First-principles data

Compound & Space group & Method & Average interband ε₂ between 800 and 2500 nm \\
\hline
Ni3RuGe2 & Pmc21 & DFT-r2SCAN & 44 \\
TiPt2Au & Pmmn, orthorhombic & DFT-r2SCAN & 29 \\